At the DFT (PBE) level, ordered Mg0.5Cd0.25Zn0.25S (Cm) shows a conventional cell volume of 368.9 Å³, a number of atoms in the cell of 16 and a volume per atom of 23.06 Å³.